{"compound": "monoclinic ZrO2", "space_group": "P21/c", "system": "neutral Zr vacancy, Zr-rich", "method": "r²SCAN", "formation energy [eV]": 15.08}
{"compound": "cadmium mercury zinc sulfide CdHg2Zn3S6", "space_group": "P3m1", "system": "neutral Cd self-interstitial (Cd_{i}), 48-atom cell, from the pure elements", "method": "PET-OMAD-S (machine-learned potential)", "formation energy [eV]": 1.01}
{"compound": "MoW3S5Te3", "space_group": "P3m1", "system": "neutral Mo on the W site (Mo_{W}) (site 2 of 3), 36-atom cell, from the pure elements", "method": "LDA", "remark": "doubtful: it includes the strain energy of another functional's geometry", "formation energy [eV]": -0.26}
{"compound": "MnTe2O5", "space_group": "Pbcn", "system": "neutral vacancy on the O sublattice (V_{O}), site 8d at 0.19 0.21 0.19, O-rich", "method": "r2SCAN+U", "formation energy [eV]": 3.02}
{"compound": "CdMgSeTe", "space_group": "Cc", "system": "neutral Xe interstitial (Xe_{i}), 32-atom cell, from the pure elements", "method": "HSE06", "formation energy [eV]": 3.45}
{"compound": "barium iron phosphide BaFe2P2", "space_group": "I4/mmm", "system": "neutral vacancy on the P sublattice (V_{P}), P-rich", "method": "r²SCAN", "formation energy [eV]": 3.76}
{"compound": "copper vanadium oxide CuVO4", "space_group": "Imma", "system": "neutral vacancy on the O sublattice (v_{O}), site 8i at 0.24 0.25 0.58, O-rich", "method": "r2SCAN+rVV10", "formation energy [eV]": 0.71}
{"compound": "copper zinc gallium telluride Cu2ZnGaTe4", "space_group": "I-42m", "system": "neutral vacancy on the Cu sublattice (V_{Cu}), 32-atom cell, from the pure elements", "method": "r2SCAN+SOC", "remark": "doubtful: it includes the strain energy of another functional's geometry", "formation energy [eV]": 0.87}
{"compound": "Ge2Si", "space_group": "P2_1", "system": "neutral vacancy on the Si sublattice (V_{Si}) (site 1 of 2), 24-atom cell, Si-rich", "method": "r²SCAN", "formation energy [eV]": 2.51}
{"compound": "Si2GeSn", "space_group": "I2_12_12_1", "system": "neutral Ge on the Si site (Ge_{Si}) (next to 2 Ge and 2 Si), 32-atom cell, from the pure elements", "method": "r²SCAN", "formation energy [eV]": -0.04}
{"compound": "lutetium bismuth telluride LuBiTe3", "space_group": "R3m", "system": "neutral vacancy on the Bi sublattice (V_{Bi}), Bi-rich", "method": "r2SCAN+rVV10", "formation energy [eV]": 1.96}
{"compound": "Ag3Cu4", "space_group": "P1", "system": "neutral Cu vacancy (next to 5 Ag and 7 Cu), 35-atom cell, Cu-rich", "method": "HSE06", "remark": "doubtful: it includes the strain energy of another functional's geometry", "formation energy [eV]": 0.81}
{"compound": "hafnium niobium titanium carbide HfNb2Ti3C6", "space_group": "C2/m", "system": "neutral Ti on the Nb site (Ti_{Nb}), 36-atom cell, from the pure elements", "method": "PET-OMat-S (machine-learned potential)", "formation energy [eV]": -0.53}
{"compound": "barium beryllium nitride BaBe2N2", "space_group": "I4/mcm", "system": "neutral N self-interstitial (N_{i}), 30-atom cell, from the pure elements", "method": "r²SCAN", "formation energy [eV]": 1.75}
{"compound": "ZnCd5S5Te", "space_group": "P3m1", "system": "neutral Zn self-interstitial (Zn_{i}), 36-atom cell, from the pure elements", "method": "GGA-PBEsol", "formation energy [eV]": 1.49}
{"compound": "Ge4Te3Se", "space_group": "R3m", "system": "neutral vacancy on the Te sublattice (V_{Te}), Te-rich", "method": "r2SCAN+rVV10", "formation energy [eV]": 1.81}
{"compound": "Ga3In3As2Sb4", "space_group": "P3m1", "system": "neutral vacancy on the In sublattice (V_{In}) (site 1 of 3), 36-atom cell, from the pure elements", "method": "r2SCAN+D3(BJ)", "remark": "doubtful: it includes the strain energy of another functional's geometry", "formation energy [eV]": 2.10}
{"compound": "cesium potassium cadmium fluoride Cs2KCdF6", "space_group": "C2/m", "system": "neutral vacancy on the F sublattice (V_{F}) (4-fold site), 30-atom cell, from the pure elements", "method": "SevenNet-l3i5 (machine-learned potential)", "formation energy [eV]": 0.10}
{"compound": "Ba-Pt-In compound BaPt4In6", "space_group": "P-6m2", "system": "neutral vacancy on the In sublattice (V_{In}) (12-fold site), 33-atom cell, from the pure elements", "method": "SOGGA", "remark": "doubtful: it includes the strain energy of another functional's geometry", "formation energy [eV]": 2.07}
{"compound": "Zr2MoRh", "space_group": "P4/mmm", "system": "neutral Rh vacancy, 32-atom cell, from the pure elements", "method": "r²SCAN", "formation energy [eV]": 2.41}
{"compound": "TiS2", "space_group": "R-3m", "system": "neutral Ti vacancy, Ti-rich", "method": "r2SCAN+rVV10", "formation energy [eV]": 6.40}
{"compound": "L21 GaCu2Sc", "system": "neutral vacancy on the Sc sublattice (V_{Sc}), Sc-rich", "method": "r²SCAN", "formation energy [eV]": 0.58}
{"compound": "francium beryllium hydride Fr2BeH4", "space_group": "Pnma", "system": "neutral vacancy on the H sublattice (V_{H}), site 4c at 0.42 0.25 0.6, H-rich", "method": "r²SCAN", "formation energy [eV]": 1.40}
{"compound": "barium titanium sulfide Ba3TiS5", "space_group": "I4/mcm", "system": "neutral vacancy on the Ba sublattice (V_{Ba}), site 8h at 0.16 0.66 0, Ba-rich", "method": "r2SCAN+rVV10", "formation energy [eV]": 6.61}
{"compound": "Li2YScSe4", "space_group": "P2/m", "system": "neutral Li-on-Y antisite, 32-atom cell, from the pure elements", "method": "LDA", "remark": "doubtful: it includes the strain energy of another functional's geometry", "formation energy [eV]": 4.80}
{"compound": "cadmium zinc sulfide Cd2Zn5S7", "space_group": "R3m", "system": "neutral vacancy on the Cd sublattice (V_{Cd}) (site 1 of 2), 42-atom cell, from the pure elements", "method": "LDA", "remark": "doubtful: it includes the strain energy of another functional's geometry", "formation energy [eV]": 3.91}
{"compound": "Sc6Si2Te3Se", "space_group": "P-1", "system": "neutral vacancy on the Te sublattice (V_{Te}) (site 2 of 2), 36-atom cell, from the pure elements", "method": "GGA-PBEsol", "formation energy [eV]": 3.47}
{"compound": "La2CoZnBi", "space_group": "P4/mmm", "system": "neutral H interstitial, 30-atom cell, from the pure elements", "method": "MACE-MPA-0 (machine-learned potential)", "formation energy [eV]": 0.43}
{"compound": "La-Ir-In compound LaIrIn4", "space_group": "Pmma", "system": "neutral vacancy on the Ir sublattice (V_{Ir}), 24-atom cell, from the pure elements", "method": "optB88-vdW", "remark": "doubtful: it includes the strain energy of another functional's geometry", "formation energy [eV]": 0.80}
{"compound": "Ge3SiC4", "space_group": "Pm", "system": "neutral C on the Ge site (C_{Ge}) (1-fold site), 32-atom cell, from the pure elements", "method": "HSE06", "remark": "doubtful: it includes the strain energy of another functional's geometry", "formation energy [eV]": 1.15}
{"compound": "Sc-Ag-Ga compound Sc2AgGa", "space_group": "Fm-3m", "system": "neutral vacancy on the Ga sublattice (V_{Ga}), Ga-rich", "method": "r²SCAN", "formation energy [eV]": 2.71}
{"compound": "Ta-W-Mo compound TaW5Mo2", "space_group": "I4/mmm", "system": "neutral W on the Mo site (W_{Mo}), 32-atom cell, from the pure elements", "method": "HSE06", "remark": "doubtful: it includes the strain energy of another functional's geometry", "formation energy [eV]": -0.02}